Computed values

## tetragonal AuMn3Ti4 (space group P4/mmm, tetragonal)
r²SCAN results
cohesive energy per atom: 4.20 eV/atom
DOS at the Fermi level: 0.62 per eV per atom
unrenormalised electronic heat capacity coefficient: 11.68 mJ/(mol K²)
D_calc: 7.94 g cm⁻³
SOC-corrected formation energy: -0.226 eV/atom